Simulation summary

monoclinic Ga<sub>3</sub>Mg<sub>2</sub>Ni<sub>2</sub> [C2/m] by GGA-PBEsol -> unit cell volume (14 atoms) 213.4 Å³